At the r2SCAN meta-GGA level, the RuZrSb(100) surface (F-43m, #216) shows a specific surface energy of 1.43 J/m^2.